First-principles data

When VTiSi4 (space group F222) (constrained to the HfTiSi4 lattice) is calculated with optB88-vdW, the density of states N(E) averaged over approximately EF ± 0.2 eV is 0.409 states/eV per atom.